- NiGeO3 (R-3): r²SCAN+U bulk modulus 216 GPa
- C$_{24}$H$_{34}$O$_6$ (C2): r²SCAN+rVV10 shifted to the HSE06 gap long-wavelength refractive index 1.66, optical permittivity ε$_{opt}$ 2.77, refractive index at 589 nm 1.70, long-wavelength birefringence 0.144, birefringence at a wavelength of 589 nm 0.164, Abbe number 28
- SrCaMgF$_6$ (P$\bar{3}$1c), holes: r²SCAN + SOC (remark: The holes are so heavy that they may hop rather than move in bands, which the calculation assumes) S at carrier concentration 1e+18 cm⁻³ and T = 300 K 868 μV/K, S at carrier concentration 1e+19 cm⁻³ and T = 300 K 670 μV/K, S at carrier concentration 1e+20 cm⁻³ and T = 300 K 472 μV/K, S at carrier concentration 1e+21 cm⁻³ and T = 300 K 273 μV/K
- Sn$_2$SiC (P3m1): DFT (PBEsol) (remark: doubtful) average Fermi velocity 3.859 10⁵ m/s
- Cd3Zn4Se7 (R3), neutral Zn vacancy (site 2 of 2), 42-atom cell, from the pure elements: TM (remark: doubtful: it includes the strain energy of another functional's geometry) energy of formation 3.02 eV
- C$_9$H$_6$OS (Pc): r²SCAN + SOC valence-band spin splitting 0.00 meV, conduction band spin-splitting energy 0.00 meV
- Ge$_3$As$_2$P (C2/m), 2D sheet, 2-layer stack: rVV10 cleavage energy 0.48 J/m2
- D019 La$_3$Al (10$\bar{1}$0), outermost layer 2 La, subsurface Al: DFT (r2SCAN) average surface stress (f$_{xx}$ + f$_{yy}$)/2 (positive in tension) 0.9 N/m